DFT results

Ba7SnBi2O2 (I4/mmm, no. 139) by r2SCAN+rVV10 => Vzz(O) 2.62 ×10²¹ V/m², quadrupole asymmetry parameter for oxygen 0.00, absolute value of the nuclear quadrupole coupling constant of oxygen 1.62 MHz, highest O NQR frequency 0.486 MHz